Computed values

[r2SCAN+rVV10] PtTeBr₂ (space group #11): cell volume V (Z = 2) = 228.9 Å³, volume per atom = 28.61 Å³
[DFT-PBEsol] Al₂S₃ (aluminum sulfide) (space group #167): cell volume V (hexagonal axes, Z = 6) = 514.1 Å³, volume per atom = 17.14 Å³
[DFT-r2SCAN] MgCu₂Ga₂S₅ (space group #8): cell volume V (20 atoms) = 387.5 Å³
[PET-MAD-S 1.6 (machine-learned potential)] Mg₄SSe₃ (space group #8): cell volume V = 406.8 Å³, number of atoms in the cell = 16
[r2SCAN+rVV10] Cs₂CoO₂ (space group #12): cell volume V (Z = 4) = 563.4 Å³
[DFT-PBEsol] delta-Pd2Al3 (space group P-3m1): cell volume V = 78.90 Å³, number of formula units Z = 1
[r2SCAN+rVV10] VSiO2 (space group R-3m): cell volume V (hexagonal axes, Z = 3) = 114.7 Å³
[PET-OMAD-S+D3(BJ) (machine-learned potential)] Ga₅PAs₄ (space group #119): cell volume V (20 atoms) = 429.6 Å³, volume per atom = 21.48 Å³
[DFT-r2SCAN] MgNi₃B (space group #221): cell volume V (Z = 1) = 56.00 Å³
[PET-OMAD-S (machine-learned potential)] Mo (molybdenum) (space group #166): cell volume V (hexagonal axes, 9 atoms) = 140.3 Å³
[r2SCAN+U] La3WO7 (space group P21/m): cell volume V (Z = 2) = 326.9 Å³
[PET-OMAD-S (machine-learned potential)] TaSi2CGe2 (space group P3m1): cell volume V (6 atoms) = 91.95 Å³, volume per atom = 15.33 Å³